Simulation summary

## Na2B2ZrO6 (space group #166)
MACE-MPA-0 (machine-learned potential) results
lowest Γ-point phonon frequency excluding acoustic modes (imaginary reported as negative): -145.9 cm⁻¹

## Nb2PtAl3 intermetallic (space group #65), (001) biaxial strain, ε = -1%
GGA-PBEsol results
lowest Γ-point phonon frequency excluding acoustic modes (imaginary reported as negative): 71.78 cm⁻¹

## NiGeO3 (space group #161)
r²SCAN results
remark: not the ground state
lowest Γ-point phonon frequency excluding acoustic modes (imaginary reported as negative): 197.8 cm⁻¹

## PdIn2 intermetallic (space group #123)
GGA-PBEsol results
lowest Γ-point phonon frequency excluding acoustic modes (imaginary reported as negative): 69.36 cm⁻¹
basal-plane resistivity due to electron-phonon scattering at 300 K: 12.34 μΩ-cm
ρ_ph(300 K) along c: 8.759 μΩ-cm
dimensionless electron–phonon coupling λ_el-ph: 0.427
electron mean free path λ (300 K): 10.38 nm

## RhK2O2F (space group #164)
optB88-vdW results
lowest Γ-point phonon frequency excluding acoustic modes (imaginary reported as negative): 101.9 cm⁻¹

## Ti6Mn3TlSn2 intermetallic (space group #65)
r²SCAN results
lowest Γ-point phonon frequency excluding acoustic modes (imaginary reported as negative): 70.85 cm⁻¹

## TiPd2Zn3 intermetallic (space group #99)
GGA-PBEsol results
lowest Γ-point phonon frequency excluding acoustic modes (imaginary reported as negative): 91.99 cm⁻¹

## Hf5C4As (space group #71)
GGA-PBEsol results
lowest Γ-point phonon frequency excluding acoustic modes (imaginary reported as negative): 63.51 cm⁻¹

## Y4Bi3Sb (space group Cmmm)
PET-OMat-S (machine-learned potential) results
lowest Γ-point phonon frequency excluding acoustic modes (imaginary reported as negative): 49.47 cm⁻¹

## L12 GaFe3, +1.5% [001]/[110] shear strain
HSE results
lowest Γ-point phonon frequency excluding acoustic modes (imaginary reported as negative): 190.2 cm⁻¹

## Zn3Co6Si2Ge (space group #65), biaxially strained by +2% in the (001) plane, cell otherwise fixed
GGA-PBEsol results
lowest Γ-point phonon frequency excluding acoustic modes (imaginary reported as negative): 120.4 cm⁻¹

## Mn2FeIn intermetallic (space group #123)
BEEF-vdW results
remark: doubtful: it relaxed to a cell whose proportions differ from the given one's by over 8%
lowest Γ-point phonon frequency excluding acoustic modes (imaginary reported as negative): 116.2 cm⁻¹

## Ga3Al2AsSb4 (space group Imm2)
r²SCAN results
lowest Γ-point phonon frequency excluding acoustic modes (imaginary reported as negative): 48.86 cm⁻¹

## SrCaPt3Zn (space group R3m), at 20 GPa
r²SCAN results
lowest Γ-point phonon frequency excluding acoustic modes (imaginary reported as negative): 82.34 cm⁻¹

## MgAl2SnO6 (space group P-3m1)
rigid-ion Morse (force field) results
remark: doubtful: it relaxed to a cell whose proportions differ from the given one's by over 8%
lowest Γ-point phonon frequency excluding acoustic modes (imaginary reported as negative): 103.3 cm⁻¹

## Hf2Ti2P (space group P-3m1)
MACE-MPA-0 (machine-learned potential) results
lowest Γ-point phonon frequency excluding acoustic modes (imaginary reported as negative): 83.28 cm⁻¹

## Ag2CdSnSe4 (space group I-42m), +4.5% biaxial strain in the (110) plane
GAM results
lowest Γ-point phonon frequency excluding acoustic modes (imaginary reported as negative): 32.77 cm⁻¹

## strontium silver oxide SrAgO2 (space group #123)
HSE results
lowest Γ-point phonon frequency excluding acoustic modes (imaginary reported as negative): 101.3 cm⁻¹

## lead cadmium tin sulfide Pb3CdSnS5 (space group #160), ε = +1% along [0001], all other strain components zero
r²SCAN results
lowest Γ-point phonon frequency excluding acoustic modes (imaginary reported as negative): 19.60 cm⁻¹

## Co5PtPdNi3 (space group Amm2)
PET-OMat-S (machine-learned potential) results
lowest Γ-point phonon frequency excluding acoustic modes (imaginary reported as negative): 100.2 cm⁻¹

## Ta3ZrW2 intermetallic (space group #123)
EAM (force field) results
lowest Γ-point phonon frequency excluding acoustic modes (imaginary reported as negative): 78.40 cm⁻¹

## CuSiO3 (space group #51), +1.5% uniaxial strain parallel to [010]
PET-OMat-S+D3(BJ) (machine-learned potential) results
remark: not the ground state
lowest Γ-point phonon frequency excluding acoustic modes (imaginary reported as negative): 72.09 cm⁻¹

## BaNi2Ga2 intermetallic (space group #139)
GGA-PBEsol results
lowest Γ-point phonon frequency excluding acoustic modes (imaginary reported as negative): 105.5 cm⁻¹
basal-plane resistivity due to electron-phonon scattering at 300 K: 19.78 μΩ-cm
ρ_ph(300 K) along c: 47.38 μΩ-cm
dimensionless electron–phonon coupling λ_el-ph: 0.555
electron mean free path λ (300 K): 4.434 nm

## copper zinc titanium telluride Cu2ZnTiTe4 (space group #39)
MACE-MPA-0 (machine-learned potential) results
lowest Γ-point phonon frequency excluding acoustic modes (imaginary reported as negative): 33.71 cm⁻¹